the study of adsorption in BEEF-vdW (on RPBE's structures) run on La2Pt3Ge (Pmm2), (111) surface finished: BEEF-vdW ensemble spread of the H* binding energy = 0.11 eV